ZnAg2Pt6 in Fmmm
functional: DFT (PBEsol)
volume of the unit cell (Z = 4): 544.3 Å³
volume per atom: 15.12 Å³

CuPt-ordered Ga2PAs in R3m
functional: MACE-MPA-0 (machine-learned potential)
unit cell volume (hexagonal axes): 266.5 Å³
number of atoms in the cell: 12
volume per atom: 22.20 Å³

Sb3GaN2As2 in Amm2
functional: vdW-DF2
unit cell volume: 371.0 Å³
number of formula units Z: 2

Ga2In2SbAs3 in Cm
functional: HSEsol+SOC
unit cell volume (16 atoms): 420.0 Å³